DFT results

Within DFT-r2SCAN, SrCo<sub>2</sub>Si [R-3m, no. 166] (remark: metallic, and in good metals electrons carry most of the heat) is found to have a bulk modulus divided by modulus of rigidity of 2.30, a longitudinal elastic wave velocity (v<sub>l</sub>) of 5.19 km s⁻¹, a S-wave velocity V<sub>S</sub> of 2.73 km s⁻¹, an average speed of sound of 3.05 km s⁻¹, a Θ<sub>D</sub> of 338 K and a minimum lattice thermal conductivity κ<sub>min</sub> of 0.82 W/m-K.
Within DFT-r2SCAN, LiUNbO<sub>6</sub> [P2<sub>1</sub>/c, no. 14] is found to have a vibrational contribution to the free energy at 50 K of 66 meV atom⁻¹, a vibrational contribution to the free energy at 100 K of 64 meV atom⁻¹, a vibrational contribution to the free energy at 200 K of 54 meV atom⁻¹, a vibrational contribution to the free energy at 298 K of 37 meV atom⁻¹, a vibrational contribution to the free energy at 600 K of -53 meV atom⁻¹ and a vibrational contribution to the free energy at 1000 K of -227 meV atom⁻¹.
Mn<sub>2</sub>CoPtN [P4/mmm, no. 123] was studied in DFT-r2SCAN, where its real part of the dielectric function at 633 nm equals 2.8 and its ε″(633 nm) equals 23.
Zr<sub>5</sub>CSb<sub>3</sub> [P6<sub>3</sub>/mcm, no. 193] was studied in DFT-r2SCAN, where its pressure derivative of the highest mode frequency equals 4.1 cm-1/GPa, its mode gamma of the highest-energy phonon equals 0.83, its minimum Grüneisen coefficient of vibrational modes with wavenumbers of at least 50 cm-1 equals 0.22 and its B equals 122 GPa.